Computed values

r²SCAN run on LiBr [F-43m, cubic] finished: total spin moment = 0.00 μB/formula unit
r²SCAN run on Pt4AlSi3 [Pm, monoclinic] finished: total spin moment = 0.00 μB/formula unit
r2SCAN+rVV10 run on Ca16Mg7CuBi16 [P1, triclinic] finished: total spin moment = 0.00 μB/formula unit
B3LYP run on HgCr2S4 [Fd-3m, cubic] finished: total spin moment = 6.00 μB/formula unit
optB88-vdW run on K2BaIrO4 [I-4m2, tetragonal] finished: total spin moment = 0.00 μB/formula unit
r²SCAN run on Cu3Al [P6_3/mmc, hexagonal] finished: total spin moment = 0.00 μB/formula unit
r2SCAN+rVV10 run on LiIO2F2 [Imma] finished: total spin moment = 0.00 μB/formula unit
GGA-PBE run on Ca2FeNbO6 [P4/mmm, tetragonal] (remark: another spin order may be lower) finished: total spin moment = 2.47 μB/formula unit
GGA-PBEsol run on TiMnSe4 [C2/m, monoclinic] finished: total spin moment = 3.02 μB/formula unit
r²SCAN run on KNb2CS2 [P-3m1, trigonal] finished: total spin moment = 0.00 μB/formula unit
HSE03 run on TiVCN [P3m1, trigonal] (remark: another spin order may be lower) finished: total spin moment = 1.6 μB/formula unit
GGA-PBEsol run on ZrCo5NiGe6 [Cmm2] finished: total spin moment = 0.30 μB/formula unit
HSE run on CsCaAlF6 [F-43m, cubic] finished: total spin moment = 0.00 μB/formula unit
rVV10 run on monoclinic TaNi3 finished: total spin moment = 0.00 μB/formula unit
r²SCAN run on Co7Ni2Al [P2/m, monoclinic] finished: total spin moment = 14.18 μB/formula unit
r2SCAN+rVV10 run on NaBaCuO3 [Cmcm] finished: total spin moment = 0.00 μB/formula unit
GGA-PBEsol run on MgCd2NiO4 [P3m1, trigonal] (remark: another spin order may be lower) finished: total spin moment = 2.05 μB/formula unit
r2SCAN+rVV10 run on BaSrNi3 [P3m1, trigonal] finished: total spin moment = 0.49 μB/formula unit
r²SCAN run on ZrMnGe [Pnma, orthorhombic] finished: total spin moment = 0.00 μB/formula unit
r²SCAN run on MgP2O6 [C2] finished: total spin moment = 0.00 μB/formula unit
GGA-PBEsol run on UNiBi2 [P4/nmm, tetragonal] finished: total spin moment = 0.00 μB/formula unit
r²SCAN run on ZnBe3Te4 [I-42m, tetragonal] finished: total spin moment = 0.00 μB/formula unit
r2SCAN+rVV10 run on Pt2H [R3m, rhombohedral] finished: total spin moment = 0.00 μB/formula unit
r²SCAN run on Ag3GaSiO5 [P-1, triclinic] finished: total spin moment = 0.00 μB/formula unit